First-principles data

SevenNet-0+D3(BJ) (machine-learned potential) run on ice VIII (water) finished: volume of the unit cell (Z = 8) = 148.9 Å³